First-principles data

HSE12 gives ZrPd2Ga (Fm-3m) a lowest Γ-point phonon frequency excluding acoustic modes (imaginary reported as negative) of 55.10 cm-1.
PBEsol gives Li4NCl (R-3m) (+1.5% biaxial strain in the (10-10) plane) a lowest Γ-point phonon frequency excluding acoustic modes (imaginary reported as negative) of 128.5 cm-1, a mean electronic dielectric constant ε∞ of 4.098 and a directionally averaged long-wavelength refractive index of 2.024.
HSE06 predicts that Mn2PtPd (P4/mmm) (remark: not the ground state) has a lowest Γ-point phonon frequency excluding acoustic modes (imaginary reported as negative) of 114.0 cm-1.
PET-OMAD-S (machine-learned potential) gives HgF2 (Fm-3m) a lowest Γ-point phonon frequency excluding acoustic modes (imaginary reported as negative) of 181.6 cm-1.
PET-MAD-S 1.6 (machine-learned potential) predicts that RuCuSn (P4/nmm) has a lowest Γ-point phonon frequency excluding acoustic modes (imaginary reported as negative) of 79.32 cm-1.
r2SCAN predicts that AgBiS2 (P-4m2) (on the lattice of AgInS2) has a lowest Γ-point phonon frequency excluding acoustic modes (imaginary reported as negative) of -69.65 cm-1.
HSE06 predicts that BaRhGa (P4/nmm) has a lowest Γ-point phonon frequency excluding acoustic modes (imaginary reported as negative) of 59.43 cm-1.
PBEsol predicts that NaAlPH (P63mc) has a lowest Γ-point phonon frequency excluding acoustic modes (imaginary reported as negative) of 80.34 cm-1, a mean electronic dielectric constant ε∞ of 5.979, a directionally averaged long-wavelength refractive index of 2.445 and an optical anisotropy Δn (ne − no) of -0.393.
PBEsol gives TaNS (C2/m) (remark: doubtful: it relaxed to a cell whose proportions differ from the given one's by over 8%) a lowest Γ-point phonon frequency excluding acoustic modes (imaginary reported as negative) of 38.47 cm-1, a mean electronic dielectric constant ε∞ of 9.182 and a directionally averaged long-wavelength refractive index of 3.030.
r2SCAN predicts that CoRh2Ni (I-4m2) (on the lattice of CoRh2Pt) has a lowest Γ-point phonon frequency excluding acoustic modes (imaginary reported as negative) of 136.4 cm-1.
PBEsol gives ordered Li2ZrSe1.5S1.5 (Cm) a lowest Γ-point phonon frequency excluding acoustic modes (imaginary reported as negative) of 47.64 cm-1.
SevenNet-l3i5 (machine-learned potential) predicts that ordered CdSnAs0.5Sb1.5 (C2) has a lowest Γ-point phonon frequency excluding acoustic modes (imaginary reported as negative) of 28.73 cm-1.
N12 predicts that half-Heusler ZrRuTe (+0.8% uniaxial strain along [111]) has a lowest Γ-point phonon frequency excluding acoustic modes (imaginary reported as negative) of 185.2 cm-1.
PBEsol gives CuCdAlS3 (Cm) (+2% biaxial strain in the (001) plane, other dimensions held) a lowest Γ-point phonon frequency excluding acoustic modes (imaginary reported as negative) of 62.60 cm-1.
rVV10 predicts that ZrPtS3Te (P3m1) (+1% biaxial strain in the (0001) plane) has a lowest Γ-point phonon frequency excluding acoustic modes (imaginary reported as negative) of 28.65 cm-1.
r2SCAN gives VRh (Cmmm) (+3% biaxial strain in the (100) plane) a lowest Γ-point phonon frequency excluding acoustic modes (imaginary reported as negative) of 129.4 cm-1.